Calculated properties

crystal; symmetry; theory; result
GaAlAs₂; P3̄m1, trigonal; hybrid DFT (HSE06); N(E) within ~0.4 eV of E_F 0.269 states/eV per atom
antifluorite lithium telluride; -; hybrid DFT (HSE06); "computed direct band gap 4.04 eV; computed E_g^SOC 2.89 eV"
Ta6NbMo2; C2/m; DFT (r2SCAN); "stiffness matrix element C11 316 GPa; stiffness matrix element C12 163 GPa; stiffness matrix element C13 157 GPa; stiffness matrix element C22 317 GPa; stiffness matrix element C23 161 GPa; stiffness matrix element C33 309 GPa"
Mg8Au6Al; R-3; DFT (r2SCAN); "shear elastic modulus 35 GPa; modulus of elasticity in tension 92 GPa"
Nb₂NiP; P2₁/m, monoclinic; DFT (r2SCAN); "Nb 4d partial density of states at the Fermi level per eV per Nb atom 0.68; Ni 3d partial density of states at the Fermi level per eV per Ni atom 0.58; P 3p partial density of states at the Fermi level per eV per P atom 0.063"
KNa2PuO5; Immm; hybrid DFT (HSE06); computed direct band gap 3.35 eV
YRuAl; P-6m2; PET-OMAD-S (machine-learned potential); min. optical phonon freq. at Γ (imag. as negative) 103.6 cm-1
BaPtIn₆; P4/mmm, tetragonal; DFT (r2SCAN); "stiffness matrix element C11 95.9 GPa; stiffness matrix element C12 33.9 GPa; stiffness matrix element C13 41.5 GPa; stiffness matrix element C33 92.9 GPa; stiffness matrix element C44 25.1 GPa; stiffness matrix element C66 27.4 GPa"